Simulation summary

| crystal | symmetry | case | theory | result |
|---|---|---|---|---|
| Ac3NpO6Cl3 | P6_3/m | - | HSE06 | theoretical band gap 3.25 eV |
| ThRu2B2 | Fddd | - | r2SCAN | elastic constant (C11) 266 GPa; elastic constant (C12) 157 GPa; elastic constant (C13) 183 GPa; elastic constant (C22) 364 GPa; elastic constant (C23) 119 GPa; elastic constant (C33) 280 GPa |
| cristobalite-type BAsO4 | I-4 | - | r2SCAN | net moment 0.00 μB per atom |
| Ti3FeNi2 | P4/mmm | - | r2SCAN | interband ε2 (3 eV) 21; interband ε2 (5 eV) 12 |
| Sr2Ca3Ag4 | P21/c | - | r2SCAN | electrons per atom (filled shells, Ag 4d) 9.9; band centre from the Fermi level (filled shells, Ag 4d) -5.06 eV |
| CmPt2 | Fd-3m | - | r2SCAN | wavelength (dip in reflectance) 510 nm; reflectance (dip in reflectance) 51 % |
| phenakite (Be2SiO4) | - | - | r2SCAN | mean phonon frequency (Be) 667 cm-1; mean phonon frequency (Si) 600 cm-1; mean phonon frequency (O) 564 cm-1 |
| PtZnGe | F-43m | - | r2SCAN+rVV10 | shear modulus 16 GPa; Young's modulus 46 GPa |
| Cd2HgSSe2 | P3m1 | - | Stillinger-Weber (force field) | lowest optical phonon at the zone centre (negative if imaginary) 51.82 cm⁻¹ |
| Sr2PdZn5 | Cmcm | - | r2SCAN | unscreened plasma energy of free electrons 3.60 eV; least unscreened plasma energy over polarisations 3.17 eV; lowest plasmon 10.37 eV; plasmonic quality −ε1/ε2 at 633 nm 0.76; sunlight absorbed by an opaque piece 29 %; daylight through a 10 nm film 27 % |
| MgInF5 | C2/c | n-type conduction | HSE06 + spin-orbit coupling | Seebeck coefficient at 300 K (doping 1e+18 per cm³) -421 μV/K; Seebeck coefficient at 300 K (doping 1e+19 per cm³) -229 μV/K; Seebeck coefficient at 300 K (doping 1e+20 per cm³) -77 μV/K |
| Li3InSe2Cl2 | P-4m2 | - | r2SCAN+rVV10 | volume 22.9 Å³ per atom |
| ordered In0.9375Al0.0625Sb | Cm | - | r2SCANh | volume 34.4 Å³ per atom |
| PuGeI6 | C2/m | - | r2SCAN+rVV10 | mean Bader charge (Pu) 1.80 e; mean Bader charge (Ge) 0.79 e; mean Bader charge (I) -0.43 e |
| Ba3In4Sn4 | Immm | - | r2SCAN | width of hyperbolic range 0.00 eV; mean interband ε2 from 800 to 2500 nm 34 |
| LaNi4Ga | Cmmm | - | r2SCAN | electrons per atom (filled shells, La 5d) 2.5; band centre from the Fermi level (filled shells, La 5d) -2.85 eV; electrons per atom (filled shells, La 4f) 0.2; band centre from the Fermi level (filled shells, La 4f) -1.84 eV; electrons per atom (filled shells, Ni 3d) 8.9; band centre from the Fermi level (filled shells, Ni 3d) -1.80 eV |